Simulation summary

Task: estimate the G₀W₀@PBEsol result for Fe4NiRh (P3m1, #156).
Answer: PBEsol+G0W0 quasiparticle lifetime of electrons 2 eV above the Fermi level 2.5 fs, electron inelastic mean free path at 2 eV (G0W0 on top of PBEsol) 0.9 nm, electron inelastic mean free path at 5 eV (G0W0 on top of PBEsol) 1.1 nm, quasihole lifetime at 2 eV from one-shot GW on top of PBEsol 3.2 fs, PBEsol+G₀W₀ inelastic mean free path (IMFP) of 2 eV holes 0.4 nm and PBEsol-based G₀W₀ electron inelastic mean free path ratio (majority over minority spin) at 2 eV 31.5